Computed values

Pd2AuLi (Fm-3m, #225) was studied in DFT (LDA), where its cell volume (16 atoms) equals 230.7 Å³ and its volume per atom equals 14.42 Å³.
Sc6CoNi (Pmmm) was studied in PET-OMat-S (machine-learned potential), where its cell volume (Z = 1) equals 162.7 Å³.
SnAs3 (Pmm2, #25) was studied in DFT-HSE06, where its cell volume equals 91.41 Å³ and its number of formula units Z equals 1.
CsMgAuSeS (C2/m, #12) was studied in MACE-MPA-0 (machine-learned potential), where its cell volume (20 atoms) equals 613.1 Å³ and its volume per atom equals 30.66 Å³.